First-principles data

SD-Li₂PO₂N, valence-band holes; HSE06 + SOC (remark: The holes are so heavy that they may hop rather than move in bands, which the calculation assumes); thermopower at 900 K for a doping level of 1e+18 cm⁻³ 912 μV/K; thermopower at 900 K for a doping level of 1e+19 cm⁻³ 714 μV/K; thermopower at 900 K for a doping level of 1e+20 cm⁻³ 516 μV/K; thermopower at 900 K for a doping level of 1e+21 cm⁻³ 316 μV/K
monoclinic NiN₂Se₂ (C2/m, #12), valence-band holes; r²SCAN + SOC (remark: The undoped crystal's own electrons and holes change the coefficient by 10 μV/K or more up to 10²⁰ per cm³ at 300 K, up to 10²⁰ at 600 K and up to 10²⁰ at 900 K, and the second set's often at heavier doping and lower temperature too. Those values, of which some even have their sign reversed, hang on the gap, and on giving electrons and holes the same relaxation time. r2SCAN usually makes a gap too narrow. HSE06 gives these bands a gap of 0.30 eV); thermopower at 900 K for a doping level of 1e+18 cm⁻³ -82 μV/K; thermopower at 900 K for a doping level of 1e+19 cm⁻³ -79 μV/K; thermopower at 900 K for a doping level of 1e+20 cm⁻³ -49 μV/K; thermopower at 900 K for a doping level of 1e+21 cm⁻³ 60 μV/K
tetragonal Na₄OI₂ (I4/mmm, #139), valence-band holes; HSE06 + SOC; thermopower at 900 K for a doping level of 1e+18 cm⁻³ 854 μV/K; thermopower at 900 K for a doping level of 1e+19 cm⁻³ 656 μV/K; thermopower at 900 K for a doping level of 1e+20 cm⁻³ 458 μV/K; thermopower at 900 K for a doping level of 1e+21 cm⁻³ 263 μV/K
Y4C7 (P21/c), electrons; HSE06 + SOC; thermopower at 900 K for a doping level of 1e+18 cm⁻³ -83 μV/K; thermopower at 900 K for a doping level of 1e+19 cm⁻³ -209 μV/K; thermopower at 900 K for a doping level of 1e+20 cm⁻³ -154 μV/K
C4H12CaO10 (P-1), holes; r²SCAN + SOC (remark: The holes are so heavy that they may hop rather than move in bands, which the calculation assumes); thermopower at 900 K for a doping level of 1e+18 cm⁻³ 756 μV/K; thermopower at 900 K for a doping level of 1e+19 cm⁻³ 557 μV/K; thermopower at 900 K for a doping level of 1e+20 cm⁻³ 358 μV/K; thermopower at 900 K for a doping level of 1e+21 cm⁻³ 154 μV/K
hexagonal BaZnGe (barium zinc germanide) (P6₃/mmc, #194), n-type carriers; HSE06 + SOC; thermopower at 900 K for a doping level of 1e+18 cm⁻³ -1 μV/K; thermopower at 900 K for a doping level of 1e+21 cm⁻³ -32 μV/K
monoclinic Ca₂V₂O₇ (calcium pyrovanadate) (C2/m, #12), n-type carriers; r²SCAN + SOC; thermopower at 900 K for a doping level of 1e+18 cm⁻³ -837 μV/K; thermopower at 900 K for a doping level of 1e+19 cm⁻³ -639 μV/K; thermopower at 900 K for a doping level of 1e+20 cm⁻³ -440 μV/K; thermopower at 900 K for a doping level of 1e+21 cm⁻³ -242 μV/K
Bi2MgO6 (P42/mnm), electrons; r²SCAN + SOC (remark: The undoped crystal's own electrons and holes change the coefficient by 10 μV/K or more up to 10¹⁸ per cm³ at 300 K, up to 10¹⁹ at 600 K and up to 10¹⁹ at 900 K, and the second set's often at heavier doping and lower temperature too. Those values hang on the gap, and on giving electrons and holes the same relaxation time. r2SCAN usually makes a gap too narrow. HSE06 gives these bands a gap of 1.09 eV); thermopower at 900 K for a doping level of 1e+18 cm⁻³ -125 μV/K; thermopower at 900 K for a doping level of 1e+19 cm⁻³ -131 μV/K; thermopower at 900 K for a doping level of 1e+20 cm⁻³ -90 μV/K
rhombohedral K₂Mg(CO₃)₂ (potassium magnesium carbonate) (R3̄m, #166), n-type carriers; r²SCAN + SOC; thermopower at 900 K for a doping level of 1e+18 cm⁻³ -655 μV/K; thermopower at 900 K for a doping level of 1e+19 cm⁻³ -457 μV/K; thermopower at 900 K for a doping level of 1e+20 cm⁻³ -263 μV/K; thermopower at 900 K for a doping level of 1e+21 cm⁻³ -99 μV/K
orthorhombic Sr₃GeO (Pnma, #62), n-type carriers; r²SCAN + SOC (remark: The undoped crystal's own electrons and holes change the coefficient by 10 μV/K or more up to 10¹⁸ per cm³ at 600 K and up to 10¹⁹ at 900 K, and the second set's often at heavier doping and lower temperature too. Those values hang on the gap, and on giving electrons and holes the same relaxation time. r2SCAN usually makes a gap too narrow. HSE06 gives these bands a gap of 0.70 eV); thermopower at 900 K for a doping level of 1e+18 cm⁻³ -144 μV/K; thermopower at 900 K for a doping level of 1e+19 cm⁻³ -337 μV/K; thermopower at 900 K for a doping level of 1e+20 cm⁻³ -184 μV/K
monoclinic Ca₃Ga₂N₄ (calcium gallium nitride) (C2/c, #15), n-type carriers; r²SCAN + SOC; thermopower at 900 K for a doping level of 1e+18 cm⁻³ -495 μV/K; thermopower at 900 K for a doping level of 1e+19 cm⁻³ -302 μV/K; thermopower at 900 K for a doping level of 1e+20 cm⁻³ -148 μV/K; thermopower at 900 K for a doping level of 1e+21 cm⁻³ -91 μV/K
AgNbS3 (Cmcm), holes; r²SCAN + SOC (remark: The undoped crystal's own electrons and holes change the coefficient by 10 μV/K or more up to 10¹⁹ per cm³ at 300 K, up to 10²⁰ at 600 K and up to 10²⁰ at 900 K, and the second set's often at heavier doping and lower temperature too. Those values hang on the overlap, and on giving electrons and holes the same relaxation time. r2SCAN can close a real gap. HSE06 gives these bands a gap of 0.29 eV); thermopower at 900 K for a doping level of 1e+18 cm⁻³ 26 μV/K; thermopower at 900 K for a doping level of 1e+19 cm⁻³ 32 μV/K; thermopower at 900 K for a doping level of 1e+20 cm⁻³ 82 μV/K; thermopower at 900 K for a doping level of 1e+21 cm⁻³ 81 μV/K
orthorhombic TaRhGe (tantalum rhodium germanide) (Pnma, #62), n-type carriers; HSE06 + SOC; thermopower at 900 K for a doping level of 1e+18 cm⁻³ 7 μV/K; thermopower at 900 K for a doping level of 1e+19 cm⁻³ 7 μV/K; thermopower at 900 K for a doping level of 1e+20 cm⁻³ 4 μV/K; thermopower at 900 K for a doping level of 1e+21 cm⁻³ -23 μV/K
elpasolite HoNaCs₂Cl₆, valence-band holes; r²SCAN + SOC; thermopower at 900 K for a doping level of 1e+18 cm⁻³ 832 μV/K; thermopower at 900 K for a doping level of 1e+19 cm⁻³ 633 μV/K; thermopower at 900 K for a doping level of 1e+20 cm⁻³ 435 μV/K; thermopower at 900 K for a doping level of 1e+21 cm⁻³ 237 μV/K
rhombohedral RbLuS₂ (rubidium lutetium sulfide) (R3̄m, #166), valence-band holes; r²SCAN + SOC; thermopower at 900 K for a doping level of 1e+18 cm⁻³ 698 μV/K; thermopower at 900 K for a doping level of 1e+19 cm⁻³ 500 μV/K; thermopower at 900 K for a doping level of 1e+20 cm⁻³ 306 μV/K; thermopower at 900 K for a doping level of 1e+21 cm⁻³ 138 μV/K
rhombohedral CsBrO₃ (cesium bromate) (R3m, #160), valence-band holes; r²SCAN + SOC; thermopower at 900 K for a doping level of 1e+18 cm⁻³ 819 μV/K; thermopower at 900 K for a doping level of 1e+19 cm⁻³ 621 μV/K; thermopower at 900 K for a doping level of 1e+20 cm⁻³ 424 μV/K; thermopower at 900 K for a doping level of 1e+21 cm⁻³ 234 μV/K
orthorhombic ZrOsSi (zirconium osmium silicide) (Pnma, #62), valence-band holes; HSE06 + SOC; thermopower at 900 K for a doping level of 1e+18 cm⁻³ -16 μV/K; thermopower at 900 K for a doping level of 1e+19 cm⁻³ -10 μV/K; thermopower at 900 K for a doping level of 1e+20 cm⁻³ 40 μV/K; thermopower at 900 K for a doping level of 1e+21 cm⁻³ 124 μV/K
triclinic BaSi₇P₁₀ (P1, #1), valence-band holes; r²SCAN + SOC (remark: The undoped crystal's own electrons and holes change the coefficient by 10 μV/K or more up to 10¹⁸ per cm³ at 900 K, and the second set's often at heavier doping and lower temperature too. Those values hang on the gap, and on giving electrons and holes the same relaxation time. r2SCAN usually makes a gap too narrow. HSE06 gives these bands a gap of 1.38 eV); thermopower at 900 K for a doping level of 1e+18 cm⁻³ 194 μV/K; thermopower at 900 K for a doping level of 1e+19 cm⁻³ 500 μV/K; thermopower at 900 K for a doping level of 1e+20 cm⁻³ 312 μV/K; thermopower at 900 K for a doping level of 1e+21 cm⁻³ 116 μV/K
orthorhombic LaScS₃ (lanthanum scandium sulfide) (Pnma, #62), valence-band holes; r²SCAN + SOC; thermopower at 900 K for a doping level of 1e+18 cm⁻³ 643 μV/K; thermopower at 900 K for a doping level of 1e+19 cm⁻³ 446 μV/K; thermopower at 900 K for a doping level of 1e+20 cm⁻³ 262 μV/K; thermopower at 900 K for a doping level of 1e+21 cm⁻³ 123 μV/K
monoclinic Pd₃NiZrHf₂As₄ (Pm, #6), valence-band holes; HSE06 + SOC; thermopower at 900 K for a doping level of 1e+18 cm⁻³ 5 μV/K; thermopower at 900 K for a doping level of 1e+19 cm⁻³ 6 μV/K; thermopower at 900 K for a doping level of 1e+20 cm⁻³ 13 μV/K; thermopower at 900 K for a doping level of 1e+21 cm⁻³ 41 μV/K
rhombohedral TlSmSe₂ (thallium samarium selenide) (R3̄m, #166), n-type carriers; HSE06; thermopower at 900 K for a doping level of 1e+18 cm⁻³ -741 μV/K; thermopower at 900 K for a doping level of 1e+19 cm⁻³ -542 μV/K; thermopower at 900 K for a doping level of 1e+20 cm⁻³ -345 μV/K; thermopower at 900 K for a doping level of 1e+21 cm⁻³ -156 μV/K
tetragonal Hg₃BeSe₄ (mercury beryllium selenide) (I4̄2m, #121), valence-band holes; r²SCAN + SOC (remark: The undoped crystal's own electrons and holes change the coefficient by 10 μV/K or more up to 10¹⁹ per cm³ at 600 K and up to 10¹⁹ at 900 K, and the second set's often at heavier doping and lower temperature too. Those values, of which some even have their sign reversed, hang on the gap, and on giving electrons and holes the same relaxation time. r2SCAN usually makes a gap too narrow. HSE06 gives these bands a gap of 0.71 eV); thermopower at 900 K for a doping level of 1e+18 cm⁻³ -117 μV/K; thermopower at 900 K for a doping level of 1e+19 cm⁻³ 115 μV/K; thermopower at 900 K for a doping level of 1e+20 cm⁻³ 288 μV/K; thermopower at 900 K for a doping level of 1e+21 cm⁻³ 141 μV/K
monoclinic AgScV₂O₇ (silver scandium vanadium oxide) (C2, #5), n-type carriers; HSE06 + SOC; thermopower at 900 K for a doping level of 1e+18 cm⁻³ -811 μV/K; thermopower at 900 K for a doping level of 1e+19 cm⁻³ -612 μV/K; thermopower at 900 K for a doping level of 1e+20 cm⁻³ -414 μV/K; thermopower at 900 K for a doping level of 1e+21 cm⁻³ -220 μV/K
Ca2SeS (R-3m), electrons; r²SCAN + SOC; thermopower at 900 K for a doping level of 1e+18 cm⁻³ -644 μV/K; thermopower at 900 K for a doping level of 1e+19 cm⁻³ -446 μV/K; thermopower at 900 K for a doping level of 1e+20 cm⁻³ -252 μV/K; thermopower at 900 K for a doping level of 1e+21 cm⁻³ -94 μV/K
orthorhombic Sr₂GeSe₄ (Ama2, #40), valence-band holes; HSE06 + SOC; thermopower at 900 K for a doping level of 1e+18 cm⁻³ 735 μV/K; thermopower at 900 K for a doping level of 1e+19 cm⁻³ 537 μV/K; thermopower at 900 K for a doping level of 1e+20 cm⁻³ 340 μV/K; thermopower at 900 K for a doping level of 1e+21 cm⁻³ 152 μV/K
triclinic Ag₆SeSF₂ (P1, #1), valence-band holes; r²SCAN + SOC (remark: The undoped crystal's own electrons and holes change the coefficient by 10 μV/K or more up to 10¹⁸ per cm³ at 600 K and up to 10¹⁹ at 900 K, and the second set's often at heavier doping and lower temperature too. Those values, of which some even have their sign reversed, hang on the gap, and on giving electrons and holes the same relaxation time. r2SCAN usually makes a gap too narrow. HSE06 gives these bands a gap of 1.28 eV); thermopower at 900 K for a doping level of 1e+18 cm⁻³ -20 μV/K; thermopower at 900 K for a doping level of 1e+19 cm⁻³ 450 μV/K; thermopower at 900 K for a doping level of 1e+20 cm⁻³ 303 μV/K; thermopower at 900 K for a doping level of 1e+21 cm⁻³ 120 μV/K
rhombohedral CsLaS₂ (cesium lanthanum sulfide) (R3̄m, #166), n-type carriers; r²SCAN + SOC; thermopower at 900 K for a doping level of 1e+18 cm⁻³ -678 μV/K; thermopower at 900 K for a doping level of 1e+19 cm⁻³ -480 μV/K; thermopower at 900 K for a doping level of 1e+20 cm⁻³ -285 μV/K; thermopower at 900 K for a doping level of 1e+21 cm⁻³ -113 μV/K
monoclinic Mg₃MoN₄ (magnesium molybdenum nitride) (C2/m, #12), n-type carriers; r²SCAN + SOC; thermopower at 900 K for a doping level of 1e+18 cm⁻³ -739 μV/K; thermopower at 900 K for a doping level of 1e+19 cm⁻³ -541 μV/K; thermopower at 900 K for a doping level of 1e+20 cm⁻³ -344 μV/K; thermopower at 900 K for a doping level of 1e+21 cm⁻³ -158 μV/K
InPSe3S (P1), electrons; HSE06 + SOC; thermopower at 900 K for a doping level of 1e+18 cm⁻³ -646 μV/K; thermopower at 900 K for a doping level of 1e+19 cm⁻³ -449 μV/K; thermopower at 900 K for a doping level of 1e+20 cm⁻³ -259 μV/K; thermopower at 900 K for a doping level of 1e+21 cm⁻³ -113 μV/K
monoclinic SnZnCu₂Te₃Se (Cm, #8), n-type carriers; HSE06 + SOC; thermopower at 900 K for a doping level of 1e+18 cm⁻³ -95 μV/K; thermopower at 900 K for a doping level of 1e+19 cm⁻³ -208 μV/K; thermopower at 900 K for a doping level of 1e+20 cm⁻³ -142 μV/K
rhombohedral MgSc₂HfO₆ (magnesium scandium hafnium oxide) (R3, #146), n-type carriers; r²SCAN + SOC; thermopower at 900 K for a doping level of 1e+18 cm⁻³ -896 μV/K; thermopower at 900 K for a doping level of 1e+19 cm⁻³ -697 μV/K; thermopower at 900 K for a doping level of 1e+20 cm⁻³ -499 μV/K; thermopower at 900 K for a doping level of 1e+21 cm⁻³ -300 μV/K
monoclinic La₂OC₂N₄ (C2/c, #15), valence-band holes; HSE06 + SOC; thermopower at 900 K for a doping level of 1e+18 cm⁻³ 797 μV/K; thermopower at 900 K for a doping level of 1e+19 cm⁻³ 598 μV/K; thermopower at 900 K for a doping level of 1e+20 cm⁻³ 400 μV/K; thermopower at 900 K for a doping level of 1e+21 cm⁻³ 204 μV/K